As4Ga4NSb [#160]; PET-MAD-S 1.6 (machine-learned potential); conventional cell volume (hexagonal axes, 30 atoms): 652.4 Å³; volume per atom: 21.75 Å³
HfTiCl8 [P2]; PBE+D3(BJ); volume of the conventional unit cell: 261.3 Å³; number of formula units Z: 1
InBiO4 [Cmmm]; Hartree-Fock; volume of the unit cell (Z = 2): 153.6 Å³; volume per atom: 12.80 Å³
CdGeNa2 [#216]; r2SCAN+SOC; unit-cell volume (Z = 4): 335.6 Å³; volume per atom: 20.98 Å³